Task: estimate the DFT-r2SCAN result for Gd₃O₄Br in Cmcm, #63.
Answer: atomic volume 18 Å³/atom

Q: What does r2SCAN with HSE06 band edges give for potassium at the barium position (K_Ba) in Ga₂BaSi₂O₈ in C2/c, #15 (defect formation energy minimized over growth conditions) (remark: further charges may be stable)?
A: The formation energy at the VBM for charge state 0 is 1.83 eV and the formation energy at the VBM for charge state -1 is 3.42 eV.